PtSTe (space group F-43m, #216) by hybrid DFT (HSE06) => unit cell volume 1200 Å³, number of formula units Z 16
Zr2TcRu (space group Fm-3m) by DFT (r2SCAN) => unit cell volume 278.6 Å³, number of formula units Z 4
Co2LaGeSi (space group I4mm, #107) by DFT (PBE) => volume of the conventional unit cell (10 atoms) 166.8 Å³, volume per atom 16.68 Å³
InGa2AlAs4 (space group R3m) by DFT (r2SCAN) => unit cell volume (hexagonal axes) 580.0 Å³, number of formula units Z 3
SnLi2F6 (space group P-31m, #162) by optB86b-vdW => cell volume (Z = 1) 98.36 Å³, volume per atom 10.93 Å³
Y2H2SeS3 (space group Pm, #6) by MACE-MPA-0+D3(BJ) (machine-learned potential) => volume of the unit cell (Z = 1) 171.1 Å³
Li4GeO4 (space group Cmcm, #63) by DFT (PBEsol) => volume of the conventional unit cell 344.7 Å³, number of atoms in the cell 36
Li2CsCl3 (space group P-4m2, #115) by r2SCAN-L => unit cell volume 147.0 Å³, number of atoms in the cell 6
Pb3SSe2 (space group C2/m, #12) by DFT (PBEsol) => conventional cell volume (Z = 2) 330.2 Å³
MoScB4 (space group Immm, #71) by DFT (r2SCAN) => unit cell volume (12 atoms) 109.3 Å³
TiHf2Ge2 (space group P4/mbm, #127) by BEEF-vdW => unit-cell volume 181.3 Å³, number of atoms in the cell 10
Pb3SeTe2 (space group P-3m1, #164) by DFT (PBEsol) => volume of the conventional unit cell 380.1 Å³, number of atoms in the cell 12
ScIn2GaN4 (space group P3m1) by DFT (r2SCAN) => volume of the unit cell 113.9 Å³, number of formula units Z 1
Ti2Hf2C3N (space group R-3m, #166) by DFT (PBE) => volume of the conventional unit cell (hexagonal axes, 24 atoms) 269.3 Å³, volume per atom 11.22 Å³
BaGe4O9 (space group P321, #150) by r2SCAN+rVV10 => cell volume V 551.9 Å³, number of atoms in the cell 42
YBiTeSe (space group R3m) by DFT (LDA) => volume of the conventional unit cell (hexagonal axes) 345.9 Å³, number of formula units Z 3